With GGA-PBEsol, we obtain for BiAgO2 (R-3m, rhombohedral) a unit cell volume (hexagonal axes, 12 atoms) of 217.7 Å³ and a volume per atom of 18.14 Å³.
Calculations on CuH10As4O16 (P-1, triclinic) with r2SCAN+U+rVV10 yield a volume of the unit cell (Z = 1) of 308.1 Å³.
Calculations on C6H6I2N2O (P-1) with HSE06+D3 yield a cell volume (Z = 2) of 467.3 Å³ and a volume per atom of 13.74 Å³.
With r2SCAN+rVV10, we obtain for Ga2CaO4 (P21, monoclinic) a volume of the conventional unit cell of 367.4 Å³ and a number of atoms in the cell of 28.
Calculations on 4H-SnS2 with CHGNet 0.3.0+D3(BJ) (machine-learned potential) yield a unit cell volume (Z = 2) of 134.9 Å³.
With r²SCAN, we obtain for Ca2LaCd2Ge2O8(AsO4) (I41/acd) a volume of the unit cell of 2112 Å³ and a number of formula units Z of 8.
Calculations on AgPd2Cd (Fm-3m, cubic) with r²SCAN yield a unit cell volume (16 atoms) of 263.5 Å³ and a volume per atom of 16.47 Å³.
Calculations on AuGaPAs (Pmm2) with GGA-PBEsol yield a conventional cell volume (Z = 1) of 86.14 Å³.
Calculations on W2CrN3 (Cmcm, orthorhombic) with r²SCAN yield a volume of the unit cell (Z = 4) of 245.0 Å³ and a volume per atom of 10.21 Å³.
With rev-vdW-DF2, we obtain for ordered Sn0.5Ge0.5S0.25Se0.5Te0.25 (Pm, monoclinic) a cell volume V (16 atoms) of 420.8 Å³.
Calculations on CoMg2Sr3O6 (C2, monoclinic) with r²SCAN yield a volume of the conventional unit cell of 365.4 Å³ and a number of formula units Z of 2.
With PET-MAD-S 1.6+D3(BJ) (machine-learned potential), we obtain for zincblende BP a unit-cell volume (Z = 4) of 92.42 Å³ and a volume per atom of 11.55 Å³.
With r²SCAN, we obtain for Zn4Cd2S5Se (P3m1, trigonal) a unit-cell volume of 263.3 Å³ and a number of formula units Z of 1.
Calculations on ordered In0.2Al0.8P0.8As0.2 (R3m, rhombohedral) with PET-OMat-S (machine-learned potential) yield a volume of the unit cell (hexagonal axes, 30 atoms) of 672.6 Å³.
Calculations on Ni2PdSc3 (P4/mmm, tetragonal) with vdW-DF3-opt1 yield a unit cell volume (6 atoms) of 95.66 Å³.
Calculations on BaYAgTe3 (Cmcm) with r2SCAN+rVV10 yield a unit cell volume of 769.2 Å³ and a number of formula units Z of 4.
With rSCAN, we obtain for ordered LaAuGe0.5Sn0.5 (P3m1, trigonal) a cell volume V (6 atoms) of 151.3 Å³.
With rev-vdW-DF2, we obtain for Sn3CdO4 (Cm, monoclinic) a unit-cell volume (16 atoms) of 264.2 Å³.
Calculations on Au4Ni (I4/mmm) with GGA-PBEsol yield a conventional cell volume of 156.4 Å³ and a number of formula units Z of 2.
With r²SCAN, we obtain for GeO2 (Pbcn, orthorhombic) a conventional cell volume (Z = 8) of 222.2 Å³.
Calculations on hexagonal CoMnGe (P63/mmc, hexagonal) with SevenNet-0 (machine-learned potential) yield a volume of the unit cell of 74.22 Å³ and a number of atoms in the cell of 6.
With GGA-PBE, we obtain for ordered HgS0.5Te0.5 (P3m1, trigonal) a unit cell volume (4 atoms) of 128.9 Å³.
With HSE06+D3, we obtain for chalcopyrite AlCuS2 a unit cell volume of 287.2 Å³ and a number of atoms in the cell of 16.
Calculations on Al4GaN5 (Immm, orthorhombic) with GGA-PBEsol yield a unit cell volume of 170.2 Å³ and a number of formula units Z of 2.